With r2SCAN+rVV10, we obtain for C14H20Br2O2 in P2_1/c a field gradient Vzz (O) of 17.2 ×10²¹ V/m², a field gradient's asymmetry (O) of 0.73, a quadrupole coupling size (O) of 10.6 MHz, a highest NQR line (O) of 2.94 MHz, a field gradient Vzz (Br) of 76.5 ×10²¹ V/m² and a field gradient's asymmetry (Br) of 0.12.

Calculations on B20 osmium monosilicide with r2SCAN yield a field gradient Vzz (Si) of -3.86 ×10²¹ V/m² and a field gradient's asymmetry (Si) of 0.00.

With r2SCAN, we obtain for LaPt2SnSi in P4/nmm a field gradient Vzz (Si) of -1.23 ×10²¹ V/m² and a field gradient's asymmetry (Si) of 0.00.

Calculations on Mg8IrZn2 in Imm2 with r2SCAN yield a field gradient Vzz (Zn) of 2.35 ×10²¹ V/m², a field gradient's asymmetry (Zn) of 0.54, a quadrupole coupling size (Zn) of 6.94 MHz and a highest NQR line (Zn) of 1.98 MHz.

Calculations on Ti5Rh6Zn in Immm with r2SCAN yield a field gradient Vzz (Zn) of 0.17 ×10²¹ V/m², a field gradient's asymmetry (Zn) of 0.27, a quadrupole coupling size (Zn) of 0.496 MHz and a highest NQR line (Zn) of 0.147 MHz.

Calculations on K4InPu3O12 in P-1 with r2SCAN+U yield a field gradient Vzz (In) of -12.0 ×10²¹ V/m², a field gradient's asymmetry (In) of 0.13, a quadrupole coupling size (In) of 224 MHz and a highest NQR line (In) of 37.3 MHz.

With r2SCAN, we obtain for SrRu2AsP in I4mm a field gradient Vzz (P) of 0.97 ×10²¹ V/m² and a field gradient's asymmetry (P) of 0.00.

Calculations on CaFe2O4-type NaTi2O4 with r2SCAN+U yield a field gradient Vzz (Na) of -0.44 ×10²¹ V/m², a field gradient's asymmetry (Na) of 0.38, a quadrupole coupling size (Na) of 1.10 MHz and a highest NQR line (Na) of 0.563 MHz.

With r2SCAN+rVV10, we obtain for TlCaGeCl5 in C2/c a field gradient Vzz (Tl) of 7.34 ×10²¹ V/m², a field gradient's asymmetry (Tl) of 0.08, a field gradient Vzz (Ca) of 2.09 ×10²¹ V/m², a field gradient's asymmetry (Ca) of 0.49, a quadrupole coupling size (Ca) of 2.07 MHz and a highest NQR line (Ca) of 0.432 MHz.

Calculations on V2Ni3Rh4 in C2/m with r2SCAN yield a field gradient Vzz (V) of 1.07 ×10²¹ V/m², a field gradient's asymmetry (V) of 0.80, a quadrupole coupling size (V) of 1.34 MHz and a highest NQR line (V) of 0.268 MHz.

With r2SCAN+rVV10, we obtain for MgSb in Pnma a field gradient Vzz (Mg) of 1.19 ×10²¹ V/m², a field gradient's asymmetry (Mg) of 0.56, a quadrupole coupling size (Mg) of 5.73 MHz, a highest NQR line (Mg) of 1.63 MHz, a field gradient Vzz (Sb) of 39.2 ×10²¹ V/m² and a field gradient's asymmetry (Sb) of 0.26.

Calculations on CaY2CSb in P4/mmm with r2SCAN yield a field gradient Vzz (C) of 0.79 ×10²¹ V/m², a field gradient's asymmetry (C) of 0.00, a field gradient Vzz (Sb) of 4.62 ×10²¹ V/m², a field gradient's asymmetry (Sb) of 0.00, a quadrupole coupling size (Sb) of 60.6 MHz and a highest NQR line (Sb) of 18.2 MHz.